First-principles data

| Formula | Space group | Method | Result |
|---|---|---|---|
| SiCO4 | C2 | SevenNet-0 (machine-learned potential) | cell volume V (24 atoms) 265.4 Å³ |
| ordered Ga1.5Al0.5O3 | Cm | SevenNet-0 (machine-learned potential) | cell volume V 211.2 Å³; number of atoms in the cell 20 |
| 4H-ZnS | - | GGA-PBEsol | cell volume V (8 atoms) 153.5 Å³ |
| L21 ZrCu2In | - | DFT-LDA | cell volume V (Z = 4) 246.4 Å³ |
| Ta2Al3In | Fmmm | PET-MAD-S 1.6 (machine-learned potential) | cell volume V 520.1 Å³; number of formula units Z 4 |
| hcp Cd | - | DFT-LDA | cell volume V (2 atoms) 40.87 Å³ |
| Hg3STe2 | Cm | mBEEF | cell volume V 381.4 Å³; number of atoms in the cell 12 |
| anhydrite-type NaClO4 | - | r²SCAN | cell volume V (Z = 4) 316.6 Å³ |
| CaSn2O3 | P4/nmm | DFT-LDA | cell volume V 190.6 Å³; number of atoms in the cell 12; volume per atom 15.88 Å³ |
| Hg5S4Se | R3m | vdW-DF-cx | cell volume V (hexagonal axes) 778.4 Å³; number of formula units Z 3 |
| IrS2 | C2/m | r²SCAN | cell volume V (Z = 6) 305.8 Å³; volume per atom 16.99 Å³ |
| Co2SiGe3 | Pn-3m | PET-OMAD-S (machine-learned potential) | cell volume V 166.9 Å³; number of formula units Z 2 |